Task: estimate the r2SCAN meta-GGA result for La<sub>2</sub>Cu<sub>3</sub>Ge<sub>5</sub> (space group #72).
Answer: Ge 4s PDOS per atom integrated over occupied states 1.4, germanium 4s band centre (filled states only, Fermi level at zero) -8.84 eV, Ge 4p PDOS per atom integrated over occupied states 2.9 and germanium 4p band centre (filled states only, Fermi level at zero) -3.52 eV

Q: What does r2SCAN meta-GGA give for Zr5ZnAs3 (space group P63/mcm)?
A: The As 4p PDOS per atom integrated over occupied states is 3.7 and the arsenic 4p band centre (filled states only, Fermi level at zero) is -4.06 eV.

Task: estimate the r2SCAN meta-GGA result for SrMg<sub>3</sub>Au (space group #11).
Answer: Au 5d PDOS per atom integrated over occupied states 9.8 and gold 5d band centre (filled states only, Fermi level at zero) -4.97 eV

Q: What does r²SCAN+rVV10 give for Ga<sub>2</sub>SbTe<sub>4</sub>Cl<sub>7</sub> (space group #14)?
A: The Ga 4s PDOS per atom integrated over occupied states is 0.9, the normalized first moment of the occupied Ga 4s projected density of states about the VBM is -9.40 eV, the Ga 4p PDOS per atom integrated over occupied states is 1.5, the Sb 5s PDOS per atom integrated over occupied states is 1.9, the normalized first moment of the occupied Sb 5s projected density of states about the VBM is -8.62 eV and the Sb 5p PDOS per atom integrated over occupied states is 2.8.

Task: estimate the r2SCAN meta-GGA result for Y2PtSe (space group Cmcm).
Answer: Y 4d PDOS per atom integrated over occupied states 2.0, yttrium 4d band centre (filled states only, Fermi level at zero) -3.05 eV, Pt 5d PDOS per atom integrated over occupied states 9.0, platinum 5d band centre (filled states only, Fermi level at zero) -3.45 eV, Se 4p PDOS per atom integrated over occupied states 4.7 and selenium 4p band centre (filled states only, Fermi level at zero) -4.73 eV

Task: estimate the r²SCAN+rVV10 result for C10H6Cl3NO2S (space group P-1).
Answer: N 2p PDOS per atom integrated over occupied states 3.4, normalized first moment of the occupied N 2p projected density of states about the VBM -4.55 eV, S 3p PDOS per atom integrated over occupied states 3.4, normalized first moment of the occupied S 3p projected density of states about the VBM -4.56 eV, Cl 3p PDOS per atom integrated over occupied states 5.0 and normalized first moment of the occupied Cl 3p projected density of states about the VBM -4.09 eV

Q: What does r2SCAN meta-GGA give for LiLaGeO<sub>4</sub> (space group #60)?
A: The Ge 4p PDOS per atom integrated over occupied states is 1.0, the normalized first moment of the occupied Ge 4p projected density of states about the VBM is -3.45 eV, the O 2p PDOS per atom integrated over occupied states is 5.0 and the normalized first moment of the occupied O 2p projected density of states about the VBM is -1.75 eV.

Task: estimate the r2SCAN meta-GGA result for YPdIn<sub>2</sub> (space group #107).
Answer: In 5p PDOS per atom integrated over occupied states 2.2 and indium 5p band centre (filled states only, Fermi level at zero) -2.77 eV